La₂Ir [R-3m] / r²SCAN / net magnetic moment: 0.41 μB/formula unit
NbNi₉As₂ [P4/mmm] / r²SCAN / magnetic moment: 1.94 μB per formula unit
CeZn₂Ga₂ [I4/mmm] / r²SCAN / magnetic moment: 0.00 μB per formula unit
Hf₄CrC₅ [I4/m] / r²SCAN / total spin moment per formula unit: 0.00 μB